At the r2SCAN+rVV10 level, AgScO2 (silver scandium oxide) [C2/m, monoclinic] shows a median energy of the optical transitions of 5.932 eV.